compound; space group; case; method; result; lab value
Sc2HfTiP4; P2/m; -; r2SCAN meta-GGA; "ε′(633 nm) 4.8; ε″(633 nm) 11"; -
HoCu2Ge2; I4/mmm; -; r2SCAN meta-GGA; "reflectivity (450 nm) 48 %; reflectivity (550 nm) 47 %; reflectivity (633 nm) 51 %; reflectivity (650 nm) 53 %"; -
Sr4IrO6; R-3c; -; r2SCAN meta-GGA; on-site magnetic moment m_Ir 0.47 Bohr magnetons; -
C10H21ClN2O; P21; -; r2SCAN+rVV10; "average partial charge on carbon by Bader partitioning 0.24 e; average partial charge on hydrogen by Bader partitioning 0.10 e; average partial charge on oxygen by Bader partitioning -1.23 e; average partial charge on nitrogen by Bader partitioning -1.20 e; average partial charge on chlorine by Bader partitioning -0.78 e"; -
Cu2MgSe2; R-3m; -; r2SCAN meta-GGA; B0 76 GPa; -
Mo3Al2Si4; C2; -; r2SCAN meta-GGA; ρλ along the worst axis 32.2 ×10⁻¹⁶ Ω m²; -
Ba2Sn3O8; C2/m; -; r2SCAN meta-GGA; "centre wavenumber of the strongest Raman band 599 1/cm; area % of the strongest Raman peak 26; scattering efficiency of the strongest Raman line 71 ×10⁻⁹ per cm per sr; spectrally integrated Raman efficiency (all bands) 280 ×10⁻⁹ per cm per sr; average electronic dielectric constant 3.53"; -
diamond-cubic Ge; Fd-3m; defect pair of phosphorus at a substitutional site and tin at a substitutional site; HSE06 hybrid DFT; pairing energy (P_Ge[+] + Sn_Ge[0] → (P_Ge–Sn_Ge)[+], energy released on pairing) 0.16 eV; -
La5Al2Ge2; Cmce; -; r2SCAN meta-GGA; "unscreened plasma frequency 1.93 eV; root-mean-square Fermi velocity 2.87 ×10⁵ m/s; λ × ρ0 41.2 ×10⁻¹⁶ Ω m²; ħω_p,min 0.84 eV; Drude plasma energy (maximum over directions) 2.48 eV; ρλ along the most favorable axis 26.3 ×10⁻¹⁶ Ω m²"; -
Fe2CoPd3; P4/mmm; -; r2SCAN meta-GGA; volume 13.5 Å^3/atom; -
La6Ga2N; C2/m; -; r2SCAN meta-GGA; "interband contribution to ε2 at 0.5 eV 75; interband contribution to ε2 at 0.75 eV 44; interband contribution to ε2 at 1 eV 38; interband contribution to ε2 at 1.25 eV 30; interband contribution to ε2 at 1.5 eV 26; interband contribution to ε2 at 2 eV 18"; -
InAs1−xSbx (x = 0.25)/AlxGa1−xSb (x = 0.5625) heterojunction (substrate: GaSb(001)); -; -; HSE06+SOC; "Ec(Al0.5625Ga0.4375Sb) - Ec(InAs0.75Sb0.25) 1.265 eV; Ev(InAs0.75Sb0.25) - Ev(Al0.5625Ga0.4375Sb) -0.091 eV; calculated band gap Eg of InAs0.75Sb0.25 0.059 eV; calculated band gap Eg of Al0.5625Ga0.4375Sb 1.232 eV"; -
Ca2MgAg4Ga3; P-4m2; -; DFT-LDA; density of electronic states g(E) within roughly 0.2 eV on either side of the Fermi level 0.488 states/eV per atom; -
LaCuSe3; R-3c; -; HSE06 hybrid DFT; calculated bandgap 0.00 eV; -
K3ScSb2; Ibam; -; r2SCAN+rVV10; "electric field gradient Vzz at Sc -1.91 ×10²¹ V/m²; electric field gradient asymmetry η at the scandium nucleus 0.19; modulus of the scandium nuclear quadrupole coupling e²Qq/h 10.2 MHz; maximum scandium nuclear quadrupole resonance (NQR) frequency 2.17 MHz; electric field gradient Vzz at Sb 5.99 ×10²¹ V/m²; electric field gradient asymmetry η at the antimony nucleus 0.23"; -
orthorhombic P (010) with a cubic GaN (110) overlayer; -; -; r2SCAN+rVV10 with HSE06 band edges; "Ev(GaN) - Ev(P) -3.28 eV; Ec(GaN) - Ec(P) -0.66 eV"; -
MgSnP2O8; C2/m; -1% biaxial strain in the (100) plane; r2SCAN meta-GGA; volume 11.2 Å^3/atom; -
wurtzite GaN; P63mc; defect pair of substitutional carbon on the gallium site and substitutional iron on the gallium site; HSE06 hybrid DFT; "total spin moment for q = +2 4 Bohr magnetons; total spin moment for q = +1 5 Bohr magnetons; total spin moment for q = 0 4 Bohr magnetons"; -
C7H7Cl5Ru; P-1; -; r2SCAN+rVV10; conduction-band effective mass 14.00 m_e; -
YCuIn2; I4/mmm; -; r2SCAN meta-GGA; "Y 4d partial density of states at the Fermi level per eV per Y atom 0.40; Cu 3d partial density of states at the Fermi level per eV per Cu atom 0.058; In 5s partial density of states at the Fermi level per eV per In atom 0.053; In 5p partial density of states at the Fermi level per eV per In atom 0.23"; -
CsOH; P21/m; -; r2SCAN+rVV10 shifted to the HSE06 gap; "direct absorption onset at α = 1 μm⁻¹ 5.37 eV; calculated absorption onset relative to the band gap 0.25 eV; direct absorption onset at α = 10 μm⁻¹ 6.19 eV; coefficient of direct absorption for 589 nm light 0.00 per μm; ideal solar cell efficiency for a 0.5 μm thick absorber with direct absorption only 0.0 %"; -
GeSSe; I212121; -; r2SCAN meta-GGA; "lowest zone-centre optic mode frequency (negative when imaginary) 58.04 1/cm; isotropic average of the lattice thermal conductivity tensor at 300 K 4.497 W/m·K; κl,avg (300 K, no isotope scattering) 4.647 W/m·K"; -
RbCu2TaSe4; Ama2; -; r2SCAN+rVV10; "C11 47.3 GPa; C12 12.1 GPa; C13 13.0 GPa; C22 37.5 GPa; C23 16.9 GPa; C33 77.7 GPa"; -
zinc-blende AlAs; F-43m; -; vdW-DF2; "longitudinal wave velocity vl 5.68 km s⁻¹; transverse sound velocity 3.41 km s⁻¹; characteristic Debye temperature Θ 383 K"; longitudinal speed of sound 5.7 km/s (approximate, derived from GaAs/AlAs superlattice line frequencies with elastic model, along growth axis, Raman folded acoustic phonons), Debye temperature 417 K (sphalerite)